First-principles data

formula, case, method, phonon frequency below which 50% of the heat is carried for a grain size of 100 nm [cm^-1], phonon frequency below which 90% of the heat is carried for a grain size of 100 nm [cm^-1]
orthorhombic arsenic(V) oxide, at a temperature of 300 K, r²SCAN, 100, 239